Calculated properties

r2SCAN meta-GGA predicts that FrIF6 (R-3, no. 148) has an electron density of states mass of 6.5 m_e, an effective density of conduction states at 300 K of 4.1e+20 per cm³, a distance to the next conduction band of 0.10 eV, a hole mass of 12 m_e, a hole density of states mass of 17 m_e and an effective density of valence states at 300 K of 1.8e+21 per cm³. r2SCAN+rVV10 predicts that KIn3Cl6 (potassium indium chloride) (P21/c, no. 14) has an electron density of states mass of 5.0 m_e, an effective density of conduction states at 300 K of 2.8e+20 per cm³, a distance to the next conduction band of 0.00 eV, a hole mass of 3.0 m_e, a hole density of states mass of 4.0 m_e and an effective density of valence states at 300 K of 2e+20 per cm³. r2SCAN meta-GGA gives Sc3GaS6 (Cmc21) an electron density of states mass of 2.6 m_e, an effective density of conduction states at 300 K of 1.1e+20 per cm³, a distance to the next conduction band of 0.00 eV, a hole mass of 0.72 m_e, a hole density of states mass of 1.3 m_e and an effective density of valence states at 300 K of 3.7e+19 per cm³. r2SCAN meta-GGA gives La2AgGaS5 (lanthanum silver gallium sulfide) (Cmc21, no. 36) an electron density of states mass of 1.3 m_e, an effective density of conduction states at 300 K of 3.7e+19 per cm³, a distance to the next conduction band of 0.15 eV, a hole mass of 3.0 m_e, a hole density of states mass of 7.7 m_e and an effective density of valence states at 300 K of 5.4e+20 per cm³. r2SCAN+U+rVV10 gives Rb3MnIn3Br8 (rubidium manganese indium bromide) (R-3m, no. 166) an electron density of states mass of 0.51 m_e, an effective density of conduction states at 300 K of 9.2e+18 per cm³, a distance to the next conduction band of its spin of 0.47 eV, a distance to the conduction bottom of the other spin of 0.04 eV, a hole mass of 1.8 m_e and a hole density of states mass of 5.1 m_e. r2SCAN+U predicts that Mg30FeAlO32 (magnesium iron aluminum oxide) (P4/mmm, no. 123) has an electron density of states mass of 0.28 m_e, an effective density of conduction states at 300 K of 3.7e+18 per cm³, a distance to the next conduction band of its spin of 2.08 eV, a distance to the conduction bottom of the other spin of 0.03 eV, a hole density of states mass of 17 m_e and an effective density of valence states at 300 K of 1.7e+21 per cm³. r2SCAN+rVV10 predicts that AgIn3P2Se2 (P-4m2, no. 115) has an electron density of states mass of 0.068 m_e, an effective density of conduction states at 300 K of 4.5e+17 per cm³, a distance to the next conduction band of 1.30 eV, a hole mass of 0.70 m_e, a hole density of states mass of 1.7 m_e and an effective density of valence states at 300 K of 5.4e+19 per cm³. r2SCAN meta-GGA gives Sr2GaNbO6 (strontium gallium niobium oxide) (C2/m, no. 12) an electron density of states mass of 4.4 m_e, an effective density of conduction states at 300 K of 2.3e+20 per cm³, a distance to the next conduction band of 0.00 eV, a hole mass of 1.9 m_e, a hole density of states mass of 5.3 m_e and an effective density of valence states at 300 K of 3e+20 per cm³. r2SCAN+rVV10 predicts that C5H12MgN2O9 (P-1, no. 2) has an electron density of states mass of 10 m_e, an effective density of conduction states at 300 K of 8.3e+20 per cm³, a distance to the next conduction band of 0.05 eV, a hole mass of 6.6 m_e, a hole density of states mass of 7.9 m_e and an effective density of valence states at 300 K of 5.6e+20 per cm³. r2SCAN meta-GGA predicts that KAg2F4 (potassium silver fluoride) (C2/c, no. 15) has an electron density of states mass of 9.5 m_e, an effective density of conduction states at 300 K of 7.3e+20 per cm³, a distance to the next conduction band of its spin of 0.01 eV, a hole mass of 28 m_e, a hole density of states mass of 20 m_e and an effective density of valence states at 300 K of 2.2e+21 per cm³. r2SCAN+rVV10 gives Ba2MgAs2 (barium magnesium arsenide) (Ibam, no. 72) an electron density of states mass of 0.44 m_e, an effective density of conduction states at 300 K of 7.4e+18 per cm³, a distance to the next conduction band of 0.13 eV, a hole mass of 0.45 m_e, a hole density of states mass of 0.48 m_e and an effective density of valence states at 300 K of 8.4e+18 per cm³. r2SCAN+U predicts that V3O5F (P2/m, no. 10) has an electron density of states mass of 3.2 m_e, an effective density of conduction states at 300 K of 1.4e+20 per cm³, a distance to the next conduction band of its spin of 0.10 eV, a distance to the conduction bottom of the other spin of 1.28 eV, a hole mass of 4.3 m_e and a hole density of states mass of 5.9 m_e. r2SCAN+rVV10 predicts that C24H24Cl6Cu2N4O8 (P-1, no. 2) has an electron density of states mass of 14 m_e, an effective density of conduction states at 300 K of 1.3e+21 per cm³, a distance to the next conduction band of its spin of 0.54 eV, a hole density of states mass of 19 m_e, an effective density of valence states at 300 K of 2.1e+21 per cm³ and a distance to the next valence band of its spin of 0.47 eV. r2SCAN meta-GGA predicts that Na3YSc2Se6 (sodium yttrium scandium selenide) (C2/m, no. 12) has an electron density of states mass of 1.6 m_e, an effective density of conduction states at 300 K of 5.1e+19 per cm³, a distance to the next conduction band of 0.23 eV, a hole mass of 0.66 m_e, a hole density of states mass of 1.4 m_e and an effective density of valence states at 300 K of 4e+19 per cm³. r2SCAN+U predicts that Fe3F8·2H2O (P-1, no. 2) has an electron density of states mass of 38 m_e, an effective density of conduction states at 300 K of 5.9e+21 per cm³, a distance to the next conduction band of its spin of 0.00 eV, a distance to the conduction bottom of the other spin of 0.01 eV, a hole mass of 37 m_e and a hole density of states mass of 14 m_e. r2SCAN+rVV10 gives C14H21N3OS (P-1, no. 2) an electron density of states mass of 4.7 m_e, an effective density of conduction states at 300 K of 2.5e+20 per cm³, a distance to the next conduction band of 0.08 eV, a hole mass of 9.2 m_e, a hole density of states mass of 6.0 m_e and an effective density of valence states at 300 K of 3.7e+20 per cm³.